Simulation summary

At the r²SCAN+rVV10 level, ordered Cs0.5Li0.5BBr4 (R-3, rhombohedral) shows a distance to the next valence band of 0.00 eV.